Mn6Cu2Ga (space group I4/mmm) by r2SCAN → volume of the conventional unit cell 247.1 Å³, number of atoms in the cell 18
In5SnO6(OH)6 (space group P1) by r2SCAN → unit cell volume 244.1 Å³, number of formula units Z 1